[HSE] Cu1 La1 Mg1 P2 in P3m1: lowest optical phonon at the zone centre (negative if imaginary) = 98.45 cm⁻¹
[r²SCAN] Bi1 In4 Sb3 in I4mm, at 0.5 GPa: lowest optical phonon at the zone centre (negative if imaginary) = 33.63 cm⁻¹
[HSE] trigonal BaSi₂ in P3̄m1: lowest optical phonon at the zone centre (negative if imaginary) = 139.8 cm⁻¹
[GGA-PBEsol] Ruddlesden-Popper Ba₂SnO₄, +0.8% biaxial strain in the (001) plane: lowest optical phonon at the zone centre (negative if imaginary) = 84.01 cm⁻¹, mean electronic relative permittivity = 4.404, long-wavelength refractive index (mean over directions) = 2.099, birefringence (extraordinary less ordinary index) = 0.038